Computed values

We ran PBEsol on Tl$_{2}$NiSnTe$_{4}$ in I$\bar{4}$2m (remark: doubtful: it relaxed to a cell whose proportions differ from the given one's by over 8%) and found that its total magnetic moment is 0.00 μB/formula unit.
We ran r2SCAN on BaSrPa$_{2}$Ir$_{4}$ in P2$_{1}$/m and found that its total magnetic moment is 0.00 μB per formula unit.
We ran r2SCAN on TiCo$_{2}$Be in R$\bar{3}$m (remark: the magnetic order is undecided) and found that its net magnetic moment is 1.9 μB/formula unit.
When Pd$_{2}$AgHg in P4/mmm is calculated with r2SCAN, the magnetic moment is 0.00 μB per formula unit.
We ran HSE06 on TlSbO$_{3}$ in R$\bar{3}$ and found that its net magnetic moment is 0.00 μB/formula unit.
We ran r2SCAN on Ti$_{7}$B$_{10}$N$_{2}$ in P$\bar{6}$m2 and found that its magnetic moment per formula unit is 0.00 μB.
We ran WC on MoOS in F$\bar{4}$3m (remark: another spin order may be lower) and found that its total magnetic moment is 2.00 μB per formula unit.
When V$_{2}$NbMoO$_{8}$ in Cmmm is calculated with PBE (remark: another spin order may be lower), the total magnetic moment is 3.95 μB/formula unit.
When LiRhIrAs in P4/nmm is calculated with r2SCAN, the magnetic moment is 0.00 μB/formula unit.
When VCoAs in Pnma is calculated with OFR2 (remark: other calculations of this phase find no net moment), the net moment per formula unit is 0.94 μB.
We ran r²SCAN+SOC on ZrMnPt in P4/nmm (remark: not the ground state) and found that its total spin moment per formula unit is 4.55 μB.
We ran vdW-DF-C09 on Fe$_{3}$Co in P4/mmm and found that its magnetic moment is 9.00 μB per formula unit.
When Sc(C$_{2}$H$_{3}$O$_{2}$)(OCN)F in P1 is calculated with HSE06, the net magnetic moment is 0.00 μB per formula unit.
We ran r²SCAN+U on LiMgNiScO4 in P4/mmm and found that its magnetic moment is 0.00 μB/formula unit.
We ran r2SCAN on TiMoAl$_{2}$Si$_{2}$ in C2 and found that its net magnetic moment is 0.00 μB/formula unit.
When La$_{3}$Mn$_{2}$Sn$_{7}$ in Cmmm is calculated with r2SCAN, the magnetic moment is 0.00 μB/formula unit.
We ran r²SCAN+rVV10 on Lu2BiThO4 in P4/mmm and found that its net moment per formula unit is 0.00 μB.
We ran r2SCAN on Rh$_{2}$BeZn in P4/mmm and found that its net moment per formula unit is 0.00 μB.
When Mg$_{2}$HgZn$_{2}$Se$_{5}$ in Cm is calculated with r²SCAN+rVV10, the total magnetic moment is 0.00 μB per formula unit.
When niobium diboride in I4$_{1}$/amd is calculated with PBE, the magnetic moment is 0.00 μB per formula unit.
We ran r2SCAN on tetragonal AgCuHgF6 in #102 and found that its total spin moment is 2.00 μB/formula unit.
We ran PBEsol on HfW$_{2}$VO$_{8}$ in P$\bar{4}$m2 (remark: another spin order may be lower) and found that its magnetic moment is 0.53 μB per formula unit.
When triclinic cupric tungstate in P$\bar{1}$ is calculated with r2SCAN, the magnetic moment is 0.00 μB per formula unit.
When Rb$_{3}$CrO$_{8}$ in I$\bar{4}$2m is calculated with RS-DDH, the magnetic moment per formula unit is 1.00 μB.